At the r2SCAN level, AlBiSe (Pnma) (on the lattice of AlBiTe) shows an avg. NN distance r_NN of 2.575 Å and a mean distance d_avg of the 3 nearest atoms from the Se site of 2.522 Å.
According to r2SCAN, hexagonal AgAuAl2O4 (P-6m2, #187) (+3% [0001] uniaxial strain, lateral dimensions fixed) has an avg. NN distance r_NN of 1.993 Å, a minimum distance from Ag to its nearest neighbors of 2.177 Å and a longest Ag bond length in the first coordination shell of 2.177 Å.
At the r2SCAN level, the (100) surface of Cu2GaAsSe4 (I-42m) (11.4 Å film) shows an avg. NN distance r_NN of 2.361 Å, a slab thickness between the outermost nuclei of 11.14 Å and a min. internuclear distance of 2.278 Å.
According to HSE06, the (010) surface of TlHfS2F (P21/m) (5.5 Å film) has an avg. NN distance r_NN of 2.280 Å, a slab thickness between the outermost nuclei of 6.557 Å and a min. internuclear distance of 1.901 Å.
At the r2SCAN level, orthorhombic MgCdZn4Se2Te4 (C222, #21) (under +2.4% shear between [100] and [010]) shows an avg. NN distance r_NN of 2.595 Å, a minimum distance from Zn to its nearest neighbors of 2.512 Å and a longest Zn bond length in the first coordination shell of 2.643 Å.
According to HSE06, rhombohedral BiAlO3 (R3c, #161) (ε_biax = +1% in the (11-20) plane, all other strains zero) has an avg. NN distance r_NN of 1.945 Å, a minimum distance from Bi to its nearest neighbors of 2.245 Å and a longest Bi bond length in the first coordination shell of 2.599 Å.
At the r2SCAN level, rutile ruthenium(IV) oxide (under +3% shear between [110] and [001]) shows an avg. NN distance r_NN of 1.936 Å, a minimum distance from O to its nearest neighbors of 1.936 Å and a longest O bond length in the first coordination shell of 1.998 Å.
At the r2SCAN level, rhombohedral BaSrPtSi (R3m, #160) (constrained to the BaSrPtGe lattice) shows an avg. NN distance r_NN of 2.918 Å and a mean distance d_avg of the 3 nearest atoms from the Si site of 2.564 Å.
At the HSE06 level, tetragonal Cs2GeCl5Br (100) (I4mm, #107) (film thickness 7.3 Å) shows an avg. NN distance r_NN of 2.605 Å, a slab thickness between the outermost nuclei of 6.810 Å and a min. internuclear distance of 2.275 Å.
At the r2SCAN level, rhombohedral Li3NbS3Te (R3m, #160) (ε_biax = +2% in the (0001) plane, all other strains zero) shows an avg. NN distance r_NN of 2.398 Å, a minimum distance from Te to its nearest neighbors of 2.618 Å and a longest Te bond length in the first coordination shell of 2.952 Å.
At the r2SCAN level, hexagonal KScO2 (P63/mmc, #194) (constrained to the RbScO2 lattice) shows an avg. NN distance r_NN of 2.341 Å and a mean distance d_avg of the 6 nearest atoms from the K site of 2.817 Å.
At the PBEsol level, antiperovskite Y3SnC (constrained to the Y3PbC lattice) shows an avg. NN distance r_NN of 2.629 Å and a mean distance d_avg of the 12 nearest atoms from the Sn site of 3.434 Å.